According to HSE06, As2Br2Hg3 (P-1) has a computed bandgap of 1.4 eV. According to HSE06, an Al-for-La substitution paired with a La vacancy defect (AlLa–VLa) in hexagonal La2O3 (P-3m1) (remark: Al_La–v_La can rearrange into a lower defect; shallow levels aren't counted) has a q_min (most negative stable charge) of -3 e. At the rVV10 level, NbS2Te2Zr (Cm) shows a cell volume per atom of 26 Å³/atom. At the r2SCAN level, La2PdCuSi2 (P-6m2) shows a colour parameter L* of 67, an a* of 17, a b* (CIELAB color) of 0.00 and a CIE 1976 a,b chroma of 17. At the HSE06 level, the (100) surface of Tl2PtCl5Br (I4mm) (10.4 Å film) shows an E_vac − E_CBM of 4.8 eV. According to r2SCAN+U, TlNpCl5 (C2/c) has a ΔEf of -1.8 eV atom⁻¹. At the PBEsol level, FeSn3Sr (Fmm2) shows a D(E) averaged from about 0.4 eV below to about 0.4 eV above EF of 0.690 states/eV per atom, a spin polarization P close to the Fermi level of -34.97 % and a max. atomic spin moment ms of 1.336 Bohr magnetons. According to r2SCAN, LuMn2Ge2 (I4/mmm) has a mass density of 8.15 g cm⁻³, a decomposition energy (negative if stable) of -23 meV atom⁻¹, an E_coh of 4.21 eV atom⁻¹ and a DOS at the Fermi level of 0.57 per eV per atom.